Calculated properties

When the point defect Ce_Si in non-crystalline Si–O (33.3 at.% Si and 66.7 at.% O) (mean over sites) is calculated with HSE (remark: this method missed its lab check; a learned potential made the glass; HSE06 spreads holes too much in silica), the E_t − E_V, vertical transition +1 → 0 is 2.47 eV, the E_C − E_t, vertical transition +1 → 0 is 5.02 eV, the E_t − E_V, vertical transition 0 → -1 is 5.93 eV, the E_C − E_t, vertical transition 0 → -1 is 1.56 eV, the E_t − E_V, vertical transition -1 → 0 is 3.29 eV and the E_C − E_t, vertical transition -1 → 0 is 4.21 eV.

When Ba4As2ClBr (space group P2/m) is calculated with r²SCAN (remark: without LO-TO splitting), the highest-frequency Γ mode without LO–TO splitting is 154 cm^-1.

We ran r2SCAN, against HSE06's band edges on the point defect Ag_Zn in ZnH₂C₄O₄ (space group C2/c, no. 15) and found that its donor ionisation energy (E_C − E_D) is 3.89 eV, its acceptor CTL w.r.t. VBM is 2.58 eV, its deepest defect energy level (above the VBM or below the CBM, whichever is closer) is 2.11 eV, its defect-related photoluminescence (PL) peak energy is 1.87 eV and its defect capture barrier E_b (classical) is 1.24 eV.

When the point defect Nb_Th in ThOSe (space group P4/nmm, no. 129) is calculated with r2SCAN with HSE06 band edges, the no. of unpaired e⁻ (charge +1) is 0.00, the no. of unpaired e⁻ (charge 0) is 1 and the no. of unpaired e⁻ (charge -1) is 2.

We ran r2SCAN with the coupling to phonons on Hf₂Ge (space group I4/mcm, no. 140) and found that its γ (r2SCAN) is 3.92 mJ/(mol K²).

When RhNa₃F₇ (space group Cm, no. 8) is calculated with r²SCAN, the Curie point is 1.8 K, the magnetic transition temperature (MFA) is 2.3 K, the Weiss temperature is 2.3 K, the energy width of the spin-wave spectrum is 1.8 meV, the magnon stiffness constant D is 6.2 meV Å² and the micromagnetic exchange constant is 0.02 pJ/m.

We ran GGA-PBEsol on the point defect V_Ni× (15-fold site) in Ni₂B (space group Pnma, no. 62) (24-atom cell, Ni-rich) and found that its formation energy is 1.83 eV.

When Mg2Cu3Ge (space group R-3m) is calculated with r²SCAN, the unscreened plasma frequency is 6.16 eV, the root-mean-square Fermi velocity is 9.39 ×10⁵ m/s, the product of electrical resistivity ρ and carrier mean free path λ is 12.6 ×10⁻¹⁶ Ω m², the minimum plasma frequency is 6.05 eV, the maximum plasma frequency is 6.38 eV and the ρ_0λ along the best axis is 12.2 ×10⁻¹⁶ Ω m².

We ran r²SCAN on EuLu2O4 (space group Pnma) and found that its conduction-band density-of-states effective mass is 0.89 m0, its N_C (300 K) is 2.1e+19 per cm³, its ΔE to next CB (same spin) is 0.46 eV, its effective mass of holes is 22 m0, its hole DOS effective mass is 20 m0 and its hole effective density of states (Nv) at 300 K is 2.2e+21 per cm³.

When VPO₅ (space group P4₂/mbc, no. 135) is calculated with r²SCAN, the ε(0) is 10.7.

When CoKRb₂H₆ (space group Fm3̄m, no. 225) is calculated with r²SCAN, the distance between the nearest cobalt and hydrogen atoms is 1.56 Å, the distance between the nearest potassium and hydrogen atoms is 2.62 Å and the distance between the nearest rubidium and hydrogen atoms is 3.00 Å.

When Yb2NiRuO6 (space group C2/m) is calculated with r2SCAN+U, the calculated SOC-corrected band gap is 0.00 eV.

When MoHgF₆ (space group P6₃/mmc, no. 194) is calculated with r2SCAN+rVV10 (remark: doubtful: it includes the strain energy of another functional's geometry), the formation energy per atom is -2.31 eV/atom.

We ran r²SCAN on AlCuSiSe₄ (space group I4̄, no. 82) and found that its electron effective mass in the ab plane is 1.3 m0 and its electron mass parallel to the c-axis is 0.60 m0.

When PaPb₂Cl₈ (space group C2/m, no. 12) is calculated with r2SCAN+rVV10, the formation energy per atom is -1.73 eV/atom.

When SnRh₂S₃ (space group P3̄m1, no. 164) is calculated with r²SCAN, the Rh 4d contribution to N(E_F) in states per eV per Rh atom is 0.21, the Sn 5s contribution to N(E_F) in states per eV per Sn atom is 0.071, the Sn 5p contribution to N(E_F) in states per eV per Sn atom is 0.068 and the S 3p contribution to N(E_F) in states per eV per S atom is 0.11.

We ran r2SCAN+rVV10 on Fm-3m Al(110) on Pm-3m Ca3SnO(110) (remark: this method failed a lab check: work of separation) and found that its work of separation W_sep is 1.38 J/m².

When a Bi(011̄2) contact to PtS₂ monolayer is calculated with r2SCAN+rVV10, the unrelaxed separation energy per unit area is 0.380 J/m², the interface distance d is 3.31 Å and the WF of the contact is 4.20 eV.

When FeV₅Si₂ (space group P4̄m2, no. 115) is calculated with r²SCAN, the modulus of elasticity in shear is 128 GPa, the Young's modulus (Y) is 315 GPa, the negative ratio of transverse to axial strain is 0.23, the volumetric mass density is 6.18 g cm⁻³, the bulk modulus of elasticity is 194 GPa and the universal elastic anisotropy index is 0.09.

We ran r2SCAN + spin-orbit coupling on Ba₃AsN (space group C2/m, no. 12) and found that its intrinsic electrical conductivity divided by the relaxation time at 600 K is 3.2e-05 ×10¹⁸ per Ω m s and its intrinsic electrical conductivity divided by the relaxation time at 900 K is 0.0031 ×10¹⁸ per Ω m s.

We ran HSEsol on In₅NP₂As₂ (space group R3m, no. 160) (at 3 GPa) and found that its calculated VBM–CBM gap is 0.00 eV.

When RuFeHfGe (space group F4̄3m, no. 216) is calculated with r²SCAN, the centroid of the Hf-projected phonon DOS is 152 cm^-1, the centroid of the Fe-projected phonon DOS is 222 cm^-1, the centroid of the Ru-projected phonon DOS is 199 cm^-1 and the centroid of the Ge-projected phonon DOS is 180 cm^-1.

When Pd₂AgTe₄ (space group Fd3̄m, no. 227) is calculated with r2SCAN+rVV10, the η_Q(Te) is 0.00.

When La2MgCSb (space group P4/mmm) is calculated with r²SCAN, the ρλ figure of merit along the worst transport axis is 27.7 ×10⁻¹⁶ Ω m².